First-principles data

| formula | space group | system | functional | longest Fe bond length in the first coordination shell [Å] | strain perpendicular to the (001) plane [%] |
|---|---|---|---|---|---|
| Fe3AlInSi3 | P-1 | under biaxial strain of -2% in the (001) plane | HSE | 2.861 | 1.269 |